| formula | symmetry | system | functional | electronic heat capacity coefficient γ [mJ/(mol K²)] |
|---|---|---|---|---|
| NiAgAl2 | Fm-3m | - | PBEsol+DMFT | 2.312 |
| NbPt5Zn2 | I4/mmm | - | PBEsol+DMFT | 8.632 |
| NiPt2Co | P2/m | +2.4% biaxial strain parallel to (001), zero out-of-plane strain | PBEsol+DMFT | 159.76 |
| FeLaCN | P4/nmm | pressurized to 10 GPa | PBEsol+DMFT | 4.368 |
| Ca2Pd2CoNiP4 | C222 | - | PBEsol+DMFT | 27.29 |
| B11 TiAg | P4/nmm | +3.6% shear strain between [100] and [001] | PBEsol+DMFT | 2.100 |
| HfZrMn4 | F-43m | - | PBEsol+DMFT | 52.842 |
| NbO2 | Cmcm | - | PBEsol+DMFT | 5.874 |
| NiRh3La2 | R-3m | - | PBEsol+DMFT | 10.596 |
| Nb3Ta4 | P6/mmm | in the unit cell of Ta4V3 | PBEsol+DMFT | 13.363 |
| Al3CoTi2 | Cmmm | - | PBEsol+DMFT | 19.662 |
| Ni2SiSe4 | Fd-3m | - | PBEsol+DMFT | 19.026 |
| (10-10)-oriented FeTaB surface | P-62m | 10.2-Å-thick slab | PBEsol+DMFT | 5.811 |
| Ga3RuAl2 | R-3m | - | PBEsol+DMFT | 7.662 |
| Ag2Pt4MoTi | P-4m2 | in the unit cell of TiMoCo4Ag2 | PBEsol+DMFT | 29.936 |
| NiCoRu | C2/m | - | PBEsol+DMFT | 22.641 |
| VGaSe4 | P-1 | - | PBEsol+DMFT | 9.486 |
| Ni2ZrLaGe2 | P-3m1 | - | PBEsol+DMFT | 10.626 |
| VSi5C6 | P3m1 | - | PBEsol+DMFT | 15.64 |
| Ni7W | I4/mmm | - | PBEsol+DMFT | 28.976 |
| VHf3C3N | R3m | - | PBEsol+DMFT | 3.760 |
| Pt2NbMg | P4/mmm | - | PBEsol+DMFT | 3.484 |
| Co5NiGe3 | P63/mcm | pressurized to 2 GPa | PBEsol+DMFT | 45.045 |
| Ga3Rh4Mg | Cmmm | - | PBEsol+DMFT | 3.328 |